First-principles data

* La12Co6Ag (Im-3): r²SCAN E_f -0.02 eV/atom
* MoAg (R-3m): WC (remark: doubtful: it includes the strain energy of another functional's geometry) E − E(Pmma) 11.18 meV/atom
* CsKUF6 (P312): r²SCAN+U distance to the convex hull 91 meV/atom, mass density 3.88 g/cc
* Sc3AlO6 (Ia-3): HSE06 computed smallest direct gap 4.80 eV